Computed values

Task: estimate the r²SCAN result for TiTlKO3 in C2/c.
Answer: energy above hull (E_hull) 57 meV per atom, cohesion energy 5.00 eV/atom, density ρ 5.42 g/cm³ and formation enthalpy with spin-orbit coupling -2.282 eV/atom

Task: estimate the r2SCAN+rVV10 result for Sr2SnS3 in C2/c.
Answer: electron DOS effective mass 1.7 m_e, effective density of states in the conduction band at 300 K 5.6e+19 per cm³, energy separation to the next conduction band 0.03 eV, hole effective mass mp* 0.63 m_e, mdh* 2.8 m_e and effective density of states for holes at T = 300 K 1.2e+20 per cm³

Q: What does r2SCAN with HSE06 band edges give for GaN(0001) covered by Cr3Ga (remark: this method failed its lab check)?
A: The electron injection barrier is 0.66 eV and the hole injection barrier is 2.49 eV.

Q: What does HSE06 give for N at the Se position in TiCu2Se3 in C2/m (Wyckoff 4i, at 0.09 0 0.84 in direct coordinates)?
A: The ε(0/-1) − Ev is 0.03 eV and the Ec − ε(0/-1) is 0.81 eV.